First-principles data

formula, space group, method, result
PdCrS4, P2/m, vdW-DF-cx, unit-cell volume (6 atoms) 100.5 Å³; volume per atom 16.75 Å³
Mg14CuSn, P-6m2, r²SCAN, unit cell volume 344.2 Å³; number of atoms in the cell 16; volume per atom 21.51 Å³